With r2SCAN, we obtain for Co2ZrGa (P63/mmc) a states at the Fermi level per eV per atom of its element (Co 3d) of 0.48, a states at the Fermi level per eV per atom of its element (Zr 4d) of 0.59, a states at the Fermi level per eV per atom of its element (Ga 4s) of 0.033 and a states at the Fermi level per eV per atom of its element (Ga 4p) of 0.40.

Calculations on Ba6IrIn2 (P21/c, monoclinic) with r2SCAN yield a states at the Fermi level per eV per atom of its element (Ba 5d) of 0.28, a states at the Fermi level per eV per atom of its element (Ir 5d) of 0.064, a states at the Fermi level per eV per atom of its element (In 5s) of 0.013 and a states at the Fermi level per eV per atom of its element (In 5p) of 0.69.

With r2SCAN, we obtain for Ta4C2N (R-3m) a states at the Fermi level per eV per atom of its element (Ta 5d) of 0.41, a states at the Fermi level per eV per atom of its element (C 2p) of 0.067 and a states at the Fermi level per eV per atom of its element (N 2p) of 0.12.

Calculations on Ti2NiSb2 (P63/mmc, hexagonal) with r2SCAN yield a states at the Fermi level per eV per atom of its element (Ti 3d) of 0.87, a states at the Fermi level per eV per atom of its element (Ni 3d) of 0.26, a states at the Fermi level per eV per atom of its element (Sb 5s) of 0.005 and a states at the Fermi level per eV per atom of its element (Sb 5p) of 0.047.

With r2SCAN, we obtain for Ga3Bi (Pm-3m, cubic) a states at the Fermi level per eV per atom of its element (Ga 4s) of 0.15, a states at the Fermi level per eV per atom of its element (Ga 4p) of 0.22, a states at the Fermi level per eV per atom of its element (Bi 6s) of 0.033 and a states at the Fermi level per eV per atom of its element (Bi 6p) of 0.57.

With r2SCAN, we obtain for Pd4Ag3Bi2 (P-3m1, trigonal) a states at the Fermi level per eV per atom of its element (Pd 4d) of 0.26, a states at the Fermi level per eV per atom of its element (Ag 4d) of 0.050, a states at the Fermi level per eV per atom of its element (Bi 6s) of 0.053 and a states at the Fermi level per eV per atom of its element (Bi 6p) of 0.50.

Calculations on NaAg2Cl4 (Imma) with r2SCAN+rVV10 yield a states at the Fermi level per eV per atom of its element (Ag 4d) of 0.70 and a states at the Fermi level per eV per atom of its element (Cl 3p) of 0.50.

Calculations on La2Rh2Zn (C2/c) with r2SCAN yield a states at the Fermi level per eV per atom of its element (La 5d) of 0.61, a states at the Fermi level per eV per atom of its element (La 4f) of 0.064, a states at the Fermi level per eV per atom of its element (Rh 4d) of 0.29 and a states at the Fermi level per eV per atom of its element (Zn 3d) of 0.008.

With r2SCAN, we obtain for Zr3Rh2Zn (P4/mmm) a states at the Fermi level per eV per atom of its element (Zr 4d) of 0.84, a states at the Fermi level per eV per atom of its element (Rh 4d) of 0.56 and a states at the Fermi level per eV per atom of its element (Zn 3d) of 0.012.

With r2SCAN, we obtain for SrLaY2S4 (P2/m, monoclinic) a states at the Fermi level per eV per atom of its element (Sr 4d) of 0.31, a states at the Fermi level per eV per atom of its element (La 5d) of 0.82, a states at the Fermi level per eV per atom of its element (La 4f) of 0.21, a states at the Fermi level per eV per atom of its element (Y 4d) of 0.75 and a states at the Fermi level per eV per atom of its element (S 3p) of 0.062.

Calculations on Mg3Ag3Al2 (Immm) with r2SCAN yield a states at the Fermi level per eV per atom of its element (Ag 4d) of 0.035 and a states at the Fermi level per eV per atom of its element (Al 3p) of 0.29.

With r2SCAN, we obtain for Ca2PaRh2 (C2/c, monoclinic) a states at the Fermi level per eV per atom of its element (Ca 3d) of 0.42, a states at the Fermi level per eV per atom of its element (Pa 6d) of 0.98, a states at the Fermi level per eV per atom of its element (Pa 5f) of 0.57 and a states at the Fermi level per eV per atom of its element (Rh 4d) of 0.17.

With r2SCAN+U, we obtain for BiCu6O8 (Fm-3m, cubic) a states at the Fermi level per eV per atom of its element (Bi 6s) of 0.16, a states at the Fermi level per eV per atom of its element (Bi 6p) of 0.001, a states at the Fermi level per eV per atom of its element (Cu 3d) of 0.006 and a states at the Fermi level per eV per atom of its element (O 2p) of 0.061.

Calculations on Mn2FeAuN (P4/mmm, tetragonal) with r2SCAN yield a states at the Fermi level per eV per atom of its element (Mn 3d) of 0.24, a states at the Fermi level per eV per atom of its element (Fe 3d) of 0.68, a states at the Fermi level per eV per atom of its element (Au 5d) of 0.060 and a states at the Fermi level per eV per atom of its element (N 2p) of 0.12.

Calculations on AgTe2Se4 (P-1) with r2SCAN+rVV10 yield a states at the Fermi level per eV per atom of its element (Ag 4d) of 0.14, a states at the Fermi level per eV per atom of its element (Te 5s) of 0.025, a states at the Fermi level per eV per atom of its element (Te 5p) of 0.49 and a states at the Fermi level per eV per atom of its element (Se 4p) of 0.32.

Calculations on LaScSi (P4/nmm, tetragonal) with r2SCAN yield a states at the Fermi level per eV per atom of its element (La 5d) of 0.64, a states at the Fermi level per eV per atom of its element (La 4f) of 0.069, a states at the Fermi level per eV per atom of its element (Sc 3d) of 0.82 and a states at the Fermi level per eV per atom of its element (Si 3p) of 0.092.